First-principles data

* fergusonite NdNbO₄, at 300 K: DFT-r2SCAN a-axis phonon thermal conductivity κ_ph 3.9 W/(m K), lattice thermal conductivity κ_l in the b direction 3.0 W/(m K), lattice thermal conductivity along [001] 4.2 W/(m K)
* Co₂AgZn₉ [No. 123]: DFT-r2SCAN shear modulus 47.1 GPa, tensile modulus 124 GPa, transverse contraction ratio 0.32, crystal density 8.43 g/cm3, inverse volume compressibility 113 GPa, A_U 1.4